Calculated properties

With r2SCAN, we obtain for MgTaCoIr (F-43m) an energy above the convex hull of 0.0 meV/atom, a cohesion energy of 5.83 eV per atom, a density of states at the Fermi level of 0.33 per eV per atom, a bare Sommerfeld coefficient of 3.08 mJ/(mol K²), a density ρ of 12.85 g/cm^3 and a ΔE$_{f}$ with SOC of -0.455 eV per atom. Calculations on Pb$_{2}$O$_{3}$ (No. 14) with r2SCAN yield a vibrational contribution to the entropy at 50 K of 21.5 J/(mol K), a vibrational contribution to the entropy at 100 K of 53.5 J/(mol K), a vibrational contribution to the entropy at 200 K of 106.0 J/(mol K), a vibrational contribution to the entropy at 298 K of 146.0 J/(mol K), a vibrational contribution to the entropy at 600 K of 226.5 J/(mol K) and a vibrational contribution to the entropy at 1000 K of 288.5 J/(mol K). As measured, it has a standard entropy of 152 J/(mol K) (monoclinic, 298 K). With r2SCAN, we obtain for Y2PdSi2 (P4/mbm) an energy above the convex hull of 79 meV/atom, a cohesion energy of 5.25 eV per atom, a density of states at the Fermi level of 0.59 per eV per atom, a bare Sommerfeld coefficient of 6.95 mJ/(mol K²) and a density ρ of 5.76 g/cm^3. Calculations on ErCs$_{3}$Te$_{3}$ (No. 12) with r2SCAN, harmonic yield an upper-to-lower edge frequency ratio of the lowest phonon band gap (r2SCAN, 1 if no gap) of 1.42, a zero-point energy (r2SCAN) of 12.5 meV/atom and an entropy of lattice vibrations at 298 K at the r2SCAN level of 407.4 J/(mol K). With r2SCAN+rVV10, we obtain for CuBa$_{2}$AsP (No. 59) an energy above the convex hull of 61 meV/atom, a cohesion energy of 4.04 eV per atom, a density of states at the Fermi level of 0.32 per eV per atom, a bare Sommerfeld coefficient of 3.80 mJ/(mol K²) and a density ρ of 5.17 g/cm^3. With r2SCAN+U, we obtain for SnCrGaO$_{6}$ (No. 102) an energy above the convex hull of 123 meV/atom, a density of states at the Fermi level of 0.03 per eV per atom, a bare Sommerfeld coefficient of 0.63 mJ/(mol K²), a density ρ of 5.96 g/cm^3 and a ΔE$_{f}$ with SOC of -1.830 eV per atom. Calculations on Sr$_{3}$Na$_{5}$ (No. 123) with r2SCAN yield an energy above the convex hull of 15 meV/atom, a cohesion energy of 1.34 eV per atom, a density of states at the Fermi level of 0.78 per eV per atom, a bare Sommerfeld coefficient of 14.64 mJ/(mol K²) and a density ρ of 1.75 g/cm^3. With PBEsol+DMFT, we obtain for Ca2VO4 (I4/mmm) a Sommerfeld coefficient γ of 29.050 mJ/(mol K²). With PBEsol+DMFT, we obtain for TiTa$_{3}$C$_{2}$ (No. 164) a Sommerfeld coefficient γ of 8.670 mJ/(mol K²). With r2SCAN, we obtain for Pt$_{9}$FeHf$_{2}$ (No. 123) an energy above the convex hull of 0.0 meV/atom, a cohesion energy of 6.58 eV per atom, a density of states at the Fermi level of 0.34 per eV per atom, a bare Sommerfeld coefficient of 9.6 mJ/(mol K²), a density ρ of 19.21 g/cm^3 and a ΔE$_{f}$ with SOC of -0.843 eV per atom. Calculations on Cr$_{3}$Y$_{2}$Si$_{4}$ (No. 14) with r2SCAN yield an energy above the convex hull of 123 meV/atom, a cohesion energy of 4.61 eV per atom, a density of states at the Fermi level of 0.48 per eV per atom, a bare Sommerfeld coefficient of 10.08 mJ/(mol K²) and a density ρ of 4.89 g/cm^3. With r2SCAN+rVV10, we obtain for Ca$_{2}$BrClF$_{2}$ (No. 99) a vibrational contribution to the entropy at 50 K of 13.2 J/(mol K), a vibrational contribution to the entropy at 100 K of 51.0 J/(mol K), a vibrational contribution to the entropy at 200 K of 122.4 J/(mol K), a vibrational contribution to the entropy at 298 K of 174.6 J/(mol K), a vibrational contribution to the entropy at 600 K of 273.6 J/(mol K) and a vibrational contribution to the entropy at 1000 K of 349.2 J/(mol K). Calculations on MnBiSe$_{2}$Br (No. 62) with r2SCAN+rVV10 yield a C$_{V}$ at 50 K of 58.5 J/(mol K), a C$_{V}$ at 100 K of 97.5 J/(mol K), a C$_{V}$ at 200 K of 116.5 J/(mol K), a C$_{V}$ at 298 K of 121.0 J/(mol K), a C$_{V}$ at 600 K of 124.0 J/(mol K) and a C$_{V}$ at 1000 K of 124.5 J/(mol K). Calculations on HfBa$_{2}$O$_{4}$ (No. 139) with r2SCAN yield a vibrational contribution to the entropy at 50 K of 20.3 J/(mol K), a vibrational contribution to the entropy at 100 K of 64.4 J/(mol K), a vibrational contribution to the entropy at 200 K of 140.7 J/(mol K), a vibrational contribution to the entropy at 298 K of 196.7 J/(mol K), a vibrational contribution to the entropy at 600 K of 308.7 J/(mol K) and a vibrational contribution to the entropy at 1000 K of 395.5 J/(mol K). With PBEsol+DMFT, we obtain for Ni3Ag5 (Cmmm) a Sommerfeld coefficient γ of 31.048 mJ/(mol K²). Calculations on GaZnMg$_{14}$ (No. 38) with r2SCAN yield an energy above the convex hull of 39 meV/atom, a cohesion energy of 1.77 eV per atom, a density of states at the Fermi level of 0.35 per eV per atom, a bare Sommerfeld coefficient of 13.3 mJ/(mol K²) and a density ρ of 2.31 g/cm^3. With r2SCAN, we obtain for ZrCu5 (F-43m) an energy above the convex hull of 1 meV/atom, a cohesion energy of 4.33 eV per atom, a density of states at the Fermi level of 0.63 per eV per atom, a bare Sommerfeld coefficient of 8.94 mJ/(mol K²) and a density ρ of 8.55 g/cm^3. With a learned potential, harmonic, at constant volume, on a structure that the potential relaxed and DFT didn't, we obtain for TiBiF$_{7}$ (No. 4) a MLIP harmonic C$_{V}$(298 K) of 189.0 J/(mol K). Calculations on WTi$_{2}$ (No. 139) with r2SCAN yield a minimum optical phonon frequency ω$_{min}$ at the Γ point (imaginary modes negative) of 164.5 1/cm, an average linear thermal expansion coefficient at room temperature of 4.975 ppm/K, a Grüneisen constant γ at room temperature of 0.871, a C$_{P}$(T = 300 K) of 74.40 J/(mol K) and an entropy at 298.15 K of 108.00 J/(mol K). With PBEsol+DMFT, we obtain for CoTi$_{3}$S$_{6}$ (No. 148) a Sommerfeld coefficient γ of 32.10 mJ/(mol K²). When Co0.3333TiS2 (alloy) is measured, the Sommerfeld coefficient is 30 mJ/(mol K²). Calculations on amorphous 81.9SiO$_{2}$-6.4B$_{2}$O$_{3}$-11.7ZrO$_{2}$ (mol%) with r2SCAN+rVV10 (remark: a learned potential made the glass) yield a S$_{vib}$ at room temperature of 1.78 k_B per atom and a vibrational zero-point energy of 103 meV/atom. With r2SCAN, we obtain for Zr2TaMn (P4mm) an energy above the convex hull of 146 meV/atom, a cohesion energy of 5.56 eV per atom, a density of states at the Fermi level of 1.02 per eV per atom, a bare Sommerfeld coefficient of 9.60 mJ/(mol K²), a density ρ of 9.46 g/cm^3 and a ΔE$_{f}$ with SOC of 0.075 eV per atom. Calculations on BaCo6Ga12 (R-3m) with r2SCAN yield an energy above the convex hull of 92 meV/atom, a cohesion energy of 3.58 eV per atom, a density of states at the Fermi level of 0.47 per eV per atom, a bare Sommerfeld coefficient of 21.1 mJ/(mol K²) and a density ρ of 7.50 g/cm^3. Calculations on CrRhPtPd (P4mm) with PBEsol+DMFT yield a Sommerfeld coefficient γ of 17.880 mJ/(mol K²). Calculations on CoInGaO4 (Imma) with r2SCAN+U yield a C$_{V}$ at 50 K of 16.8 J/(mol K), a C$_{V}$ at 100 K of 52.5 J/(mol K), a C$_{V}$ at 200 K of 107.8 J/(mol K), a C$_{V}$ at 298 K of 135.8 J/(mol K), a C$_{V}$ at 600 K of 163.1 J/(mol K) and a C$_{V}$ at 1000 K of 170.1 J/(mol K). Calculations on 2H-TaSe$_{2}$ with r2SCAN+rVV10 yield a vibrational contribution to the entropy at 50 K of 11.1 J/(mol K), a vibrational contribution to the entropy at 200 K of 75.3 J/(mol K), a vibrational contribution to the entropy at 298 K of 102.6 J/(mol K), a vibrational contribution to the entropy at 600 K of 153.3 J/(mol K) and a vibrational contribution to the entropy at 1000 K of 191.4 J/(mol K). Calculations on AuRh$_{2}$Mg$_{6}$ (No. 164) with r2SCAN yield an energy above the convex hull of 65 meV/atom, a cohesion energy of 3.12 eV per atom, a density of states at the Fermi level of 0.45 per eV per atom, a bare Sommerfeld coefficient of 9.54 mJ/(mol K²), a density ρ of 5.92 g/cm^3 and a ΔE$_{f}$ with SOC of -0.394 eV per atom. With r2SCAN+rVV10, we obtain for ZnB₂C₈N₈ (P3̄m1, no. 164) a vibrational contribution to the entropy at 50 K of 38 J/(mol K), a vibrational contribution to the entropy at 100 K of 112 J/(mol K), a vibrational contribution to the entropy at 200 K of 253 J/(mol K), a vibrational contribution to the entropy at 298 K of 365 J/(mol K), a vibrational contribution to the entropy at 600 K of 606 J/(mol K) and a vibrational contribution to the entropy at 1000 K of 811 J/(mol K). Calculations on Ir$_{2}$Ni$_{2}$V (No. 12) with r2SCAN yield an energy above the convex hull of 98 meV/atom, a cohesion energy of 5.90 eV per atom, a density of states at the Fermi level of 1.27 per eV per atom, a bare Sommerfeld coefficient of 15.00 mJ/(mol K²), a density ρ of 14.69 g/cm^3 and a ΔE$_{f}$ with SOC of -0.265 eV per atom. With r2SCAN, we obtain for InCu$_{2}$Mg$_{2}$ (No. 127) an energy above the convex hull of 36 meV/atom, a cohesion energy of 2.82 eV per atom, a density of states at the Fermi level of 0.24 per eV per atom, a bare Sommerfeld coefficient of 2.85 mJ/(mol K²) and a density ρ of 5.62 g/cm^3. Calculations on NiAs-type CoSb with PBEsol+DMFT yield a Sommerfeld coefficient γ of 3.874 mJ/(mol K²). Calculations on Ba2PdIn4Ga3 (P-4m2) with r2SCAN yield an energy above the convex hull of 57 meV/atom, a cohesion energy of 3.15 eV per atom, a density of states at the Fermi level of 0.52 per eV per atom, a bare Sommerfeld coefficient of 12.3 mJ/(mol K²) and a density ρ of 6.74 g/cm^3.